Computed values

With r2SCAN, we obtain for FeB-type zirconium monogermanide a cell volume (Z = 4) of 150.4 Å³.
Calculations on O15 Sr1 V10 (Cmce) with r2SCAN+U yield a cell volume of 1112 Å³ and a number of formula units Z of 4.